Bi4Te5Se [#12] by HSE06+SOC → undoped Seebeck coefficient (third, 300 K) 12 μV/K, undoped Seebeck coefficient (third, 600 K) 49 μV/K, undoped Seebeck coefficient (third, 900 K) 60 μV/K